First-principles data

PBEsol gives Al2MgB6 (P6/mmm, hexagonal) (remark: without LO-TO splitting) a highest zone-center phonon of 966 cm⁻¹. HSE06 gives bismuth phosphate (I4_1/amd, tetragonal) a calculated least direct gap of 6.04 eV, a calculated band gap with spin-orbit coupling of 4.88 eV and a calculated least direct gap with spin-orbit coupling of 4.88 eV. Experimentally, BiPO4 (phase not stated) has an optical gap of 4.2 eV (Tauc-type extrapolation, hydrothermal powder, UV-Vis diffuse reflectance). HISS gives pyrite-type tin dioxide a calculated band gap of 4.09 eV. When SnO2 (phase not stated) is measured, the band gap is 3.5 eV (before swift heavy ion irradiation). r2SCAN predicts that Ag5TeO4 (C2/m, monoclinic) has a wavelength (dip in reflectance) of 390 nm and a reflectance (dip in reflectance) of 19 %. PBEsol gives the point defect Na_{Ag} in φ-In2Ag (25% Na) a lattice constant a of 6.927 Å, a lattice constant c of 5.696 Å, a mean distance from the doped site to its 10 nearest neighbours of 3.049 Å and a change in volume per atom of 4.538 %. an estimate of Ce³⁺'s light (r2SCAN+U ΔSCF and a learned potential's force constants, scaled to measurement) predicts that GaSrLiN2 (C2/m, monoclinic) has an estimated energy of Ce³⁺'s 5d-4f emission of 2.10 eV. r2SCAN+rVV10 predicts that a film of Cu3TaTe4(110) (P-43m) on WSe2(0001) (P6_3/mmc) has a work of separation of 0.261 J/m², a shortest distance across of 2.43 Å and an interface dipole of 0.446 eV. HSE06 gives Ag on Cd's site in CdS (P63mc) (site 2b at 1/3 2/3 0.25) (remark: further charges may be stable) a transition level above valence band (0/-1) of 0.65 eV and a transition level below conduction band (0/-1) of 1.54 eV. SOGGA gives a (100) film of GaZn2AgS4 (about 11 Å thick ({110} on the underlying tetragonal axes), with Se for the outermost S) an ionization energy of 5.65 eV. MACE-MPA-0 (machine-learned potential) predicts that LiBSe2 (I-42d, tetragonal) has an elastic constant C44 of 36.27 GPa, a Poisson's ratio (Hill average) of 0.301, a longitudinal speed of sound in a polycrystal of 4.767 km/s, a transverse speed of sound in a polycrystal of 2.545 km/s and an elastic Debye temperature of 322.3 K. r2SCAN gives AgAlCr4S8 (F-43m) an electrons per atom (filled shells, Ag 4d) of 9.7, a band centre from the valence band top (filled shells, Ag 4d) of -3.31 eV, an electrons per atom (filled shells, Al 3p) of 1.6, an electrons per atom (filled shells, Cr 3d) of 4.7, a band centre from the valence band top (filled shells, Cr 3d) of -2.04 eV and an electrons per atom (filled shells, S 3p) of 4.7. r2SCAN+U predicts that Cu2NiSiO5 (C2/m) has an electrons per atom (filled shells, Cu 3d) of 9.2, a band centre from the valence band top (filled shells, Cu 3d) of -2.38 eV, an electrons per atom (filled shells, Ni 3d) of 8.2, a band centre from the valence band top (filled shells, Ni 3d) of -3.54 eV, an electrons per atom (filled shells, Si 3p) of 0.9 and a band centre from the valence band top (filled shells, Si 3p) of -5.73 eV. r2SCAN predicts that TaCoIr (P63/mmc) has a mean interband ε2 from 800 to 2500 nm of 27. r2SCAN+U shifted to the HSE06 gap predicts that FeCuLa2O6 (R-3, rhombohedral) has a refractive index at 589 nm (across c) of 3.91 and a refractive index at 589 nm (along c) of 4.57. r2SCAN gives GaNbScC (P-6m2, hexagonal) a formation energy of -0.67 eV per atom. HSE06+SOC gives electrons in Zn3Te2Se (Cc, monoclinic) a Seebeck coefficient at 900 K (doping 1e+18 per cm³) of -378 μV/K, a Seebeck coefficient at 900 K (doping 1e+19 per cm³) of -194 μV/K and a Seebeck coefficient at 900 K (doping 1e+20 per cm³) of -97 μV/K.